Calculated properties

| crystal | symmetry | system | method | remark | result | observed |
|---|---|---|---|---|---|---|
| ordered Co$_3$Ge$_{0.5}$Si$_{0.5}$ | P4/mmm | - | DFT (r2SCAN) | - | optical absorption per unit volume of a small spherical particle in water between 400 and 700 nm 16 μm²/μm³; optical absorption per unit volume of a small spherical particle in water between 700 and 1350 nm 7.3 μm²/μm³ | - |
| cubic As$_4$O$_6$ | - | - | evGW0 from r²SCAN | - | minimum direct band gap (evGW0) 6.95 eV | band gap 4.0 eV (senarmontite type) |
| AlCu$_2$BS$_4$ | I$\bar{4}$ | - | DFT (r2SCAN) | - | highest thickness-shear piezoelectric coupling K² 0.5 %; maximum effective transverse piezoelectric coefficient e$_{31}$,f 0.22 C/m2; maximum piezoelectric energy-harvesting figure of merit (FOM) 0.6 GPa | - |
| Al$_5$Ag$_3$ | Amm2 | - | DFT (r2SCAN) | - | real part of the relative permittivity at 633 nm -26; imaginary dielectric function ε$_2$(633 nm) 22 | - |
| Nb$_2$MoSi$_3$Ge$_3$ | C2 | - | DFT-PBEsol | - | density of states within about 0.2 eV of the Fermi energy 0.342 states/eV per atom | - |
| AuLiF$_6$ | R$\bar{3}$ | electrons as charge carriers | HSE06 + SOC | The electrons are so heavy that they may hop rather than move in bands, which the calculation assumes | thermoelectric power (TEP) at 600 K with doping of 1e+18 per cubic centimetre -887 uV/K; thermoelectric power (TEP) at 600 K with doping of 1e+19 per cubic centimetre -688 uV/K; thermoelectric power (TEP) at 600 K with doping of 1e+20 per cubic centimetre -490 uV/K; thermoelectric power (TEP) at 600 K with doping of 1e+21 per cubic centimetre -290 uV/K | - |
| HfAg$_2$F$_6$ | P$\bar{6}$2m | - | DFT (r2SCAN) | - | single-crystal elastic constant C11 123 GPa; single-crystal elastic constant C12 90.5 GPa; single-crystal elastic constant C13 57.4 GPa; single-crystal elastic constant C33 148 GPa; single-crystal elastic constant C44 14.0 GPa | - |
| TaTi$_4$C$_4$ | I4/m | - | DFT (r2SCAN) | - | optical absorption per unit volume of a small spherical particle in water between 400 and 700 nm 15 μm²/μm³; optical absorption per unit volume of a small spherical particle in water between 700 and 1350 nm 4.6 μm²/μm³ | - |
| ordered LuI$_{2.5}$Cl$_{0.5}$ | F222 | - | DFT (r2SCAN) | - | r2SCAN high-frequency relative permittivity 2.87 | - |
| AlSc$_2$Te | Cmcm | - | DFT (r2SCAN) | - | V/N 23.2 Å³/atom | - |
| Y2Ni6SiB | R-3m | - | DFT (r2SCAN) | - | interband ε$_2$ averaged over 800–2500 nm 51 | - |
| Au$_2$PtRhLa$_4$ | P2/m | - | DFT (r2SCAN) | - | single-crystal elastic constant C11 97.1 GPa; single-crystal elastic constant C12 46.1 GPa; single-crystal elastic constant C13 54.2 GPa; single-crystal elastic constant C22 96.9 GPa; single-crystal elastic constant C23 54.4 GPa; single-crystal elastic constant C33 86.7 GPa | - |
| Cu$_2$VO$_7$P | Cm | - | r²SCAN shifted to the HSE06 gap | - | direct optical absorption onset E$_{onset}$ at 1 μm⁻¹ 3.66 eV; calculated blueshift of the absorption onset from the bandgap 0.06 eV; direct optical absorption onset E$_{onset}$ at 10 μm⁻¹ 3.93 eV; α at 589 nm (direct transitions only) 0.00 per μm; ideal solar cell efficiency η (thickness L = 0.5 μm, direct absorption) 0.7 % | - |
| Zn$_7$Co$_5$Mg | Imm2 | - | DFT (r2SCAN) | - | shear modulus 46.0 GPa; Young's modulus (Y) 122 GPa; Poisson ratio 0.33; crystallographic density D$_x$ 7.40 g/cm3; K 116 GPa; A^U 2.2 | - |
| 1L-MoS$_2$ channel with an amorphous Al$_{0.6}$Ta$_{0.4}$O$_{1.9}$ dielectric | - | - | r²SCAN with hybrid band edges | a learned potential made the glass; this method failed its lab check | conduction band offset (barrier for electrons) 1.763 eV; valence band offset (barrier for holes) 2.636 eV | - |
| Sr2PtHfO6 | C2/m | - | DFT (r2SCAN) | - | hole effective mass along [010] 2.3 mₑ; hole effective mass at 10 degrees from the direction perpendicular to the ab plane 2.5 mₑ; m$_h$ at 10° to [100] 3.4 mₑ | - |
| Ti2RhIrAs2 | Pm | Sn on As's site, site 1b at 0.62 0.5 0.38, in the growth that favours it most | r²SCAN with HSE06 band edges | - | energy of defect formation with the Fermi level at the gap centre -0.14 eV | - |
| Na3MnTi2S6 | P-1 | - | DFT (r2SCAN) | - | conduction-band density-of-states effective mass 2.7 mₑ; effective conduction band density of states (300 K) 1.1e+20 cm⁻³; energy of the next same-spin conduction band above the lowest conduction band 0.05 eV; hole eff. mass 2.6 mₑ; valence band DOS mass 6.9 mₑ; N$_v$ at 300 K 4.6e+20 cm⁻³ | - |
| Y$_{13}$Gd$_3$O$_{24}$ | P1 | - | DFT (r2SCAN) | - | electron mass 8° off the [110] direction 0.65 mₑ; effective mass of electrons in the plane perpendicular to that direction 0.64 mₑ | - |
| MnTa$_2$Ti$_2$ | Fmmm | - | HSE12s | - | V/N 16.0 Å³/atom | - |
| In$_2$CuNi$_3$Hf$_2$ | P3m1 | - | DFT (r2SCAN) | - | shear modulus 63.4 GPa; Young's modulus (Y) 167 GPa; Poisson ratio 0.31; crystallographic density D$_x$ 10.8 g/cm3; K 150 GPa; A^U 0.08 | - |
| β-GaN | - | - | PET-MAD-S 1.6 (machine-learned potential) | - | bulk elastic modulus 189 GPa | GaN (hexagonal): bulk modulus 210 GPa (derived from measured elastic constants, Brillouin scattering) |
| Mg$_7$Si$_8$O$_{24}$ | C2/m | - | DFT (r2SCAN) | - | Fröhlich polaron constant α of conduction electrons 11.0; average longitudinal optical (LO) phonon energy 80 meV | - |
| MgCa$_2$F$_6$ | I4/mmm | - | PET-MAD-S 1.6 (machine-learned potential) | - | wavenumber of the lowest-lying optical phonon at the Brillouin zone centre (negative if imaginary) -54.74 1/cm | - |